First-principles data

crystal & symmetry & theory & bulk modulus [GPa] \\
\hline
YPd4Sn3 & Pm & DFT-r2SCAN & 113 \\
C$_6$H$_{12}$O$_4$S & P2$_1$ & r2SCAN+rVV10 & 22 \\
Hf2NiCu3In2 & P3m1 & DFT-r2SCAN & 139 \\
C$_9$H$_{12}$O$_5$ & P$\bar{1}$ & r2SCAN+rVV10 & 15 \\
Rb2Cd2OSe2 & C2/m & MACE-MPA-0 (machine-learned potential) & 22 \\
Fe$_3$AlIr$_2$O$_9$ & P6$_3$/mcm & DFT-r2SCAN & 211 \\
TaNi2Au & I-4m2 & DFT-r2SCAN & 227 \\
Tl$_2$VBr$_2$Cl$_4$ & C2/m & r2SCAN+U+rVV10 & 22 \\